With r²SCAN, we obtain for rhombohedral ScIn2O2 (R-3m, No. 166) a conventional cell volume (hexagonal axes, Z = 3) of 256.8 Å³.
Calculations on LaCuO3 (R-3c) with MACE-MPA-0 (machine-learned potential) yield a conventional cell volume (hexagonal axes, Z = 6) of 355.1 Å³ and a volume per atom of 11.84 Å³.
Calculations on Ag3Zn5 (Cmmm) with MACE-MPA-0 (machine-learned potential) (remark: doubtful: it relaxed to a cell whose proportions differ from the given one's by over 8%) yield a conventional cell volume (16 atoms) of 252.5 Å³.
Calculations on tetragonal MgInVO4 (P4_122, No. 91) with r2SCAN+U yield a conventional cell volume (Z = 4) of 322.6 Å³.
With PET-MAD-S 1.6 (machine-learned potential), we obtain for monoclinic ZrNb2V3Ir2 (C2, No. 5) a conventional cell volume of 253.2 Å³, a number of formula units Z of 2 and a volume per atom of 15.82 Å³.
With TPSS, we obtain for tetragonal Zr2Zn (I4/mmm, No. 139) a conventional cell volume of 120.6 Å³ and a number of formula units Z of 2.
With LDA, we obtain for BaSr4SnS6 (C2/m) a conventional cell volume (Z = 2) of 633.4 Å³.
With r²SCAN, we obtain for rhombohedral ZnTe (R3m, No. 160) a conventional cell volume (hexagonal axes, 6 atoms) of 169.5 Å³.
With MACE-MPA-0 (machine-learned potential), we obtain for tetragonal CuIn2Te4 (P-42m, No. 111) (remark: doubtful: it relaxed to a cell whose proportions differ from the given one's by over 8%) a conventional cell volume (7 atoms) of 237.0 Å³.
Calculations on orthorhombic Ru2Al (Cmcm, No. 63) with r²SCAN yield a conventional cell volume (Z = 4) of 160.8 Å³.
Calculations on rhombohedral CdSnS2 (R-3m, No. 166) with PET-OMat-S (machine-learned potential) yield a conventional cell volume (hexagonal axes, Z = 6) of 549.5 Å³.
Calculations on rock-salt BaO (Fm-3m) with AFQMC yield a conventional cell volume (8 atoms) of 169.8 Å³.
Calculations on Pb2MgS2Se (P-3m1) with r²SCAN yield a conventional cell volume (Z = 1) of 146.8 Å³.
With PET-OMat-S (machine-learned potential), we obtain for trigonal Ta2C (P-31m, No. 162) a conventional cell volume of 125.8 Å³ and a number of formula units Z of 3.
Calculations on tetragonal Co2HfSi2 (I4/mmm, No. 139) with revPBE yield a conventional cell volume of 136.1 Å³, a number of atoms in the cell of 10 and a volume per atom of 13.61 Å³.
With PET-OMat-S (machine-learned potential), we obtain for tetragonal YScN2 (P4/mmm, No. 123) a conventional cell volume of 52.93 Å³, a number of formula units Z of 1 and a volume per atom of 13.23 Å³.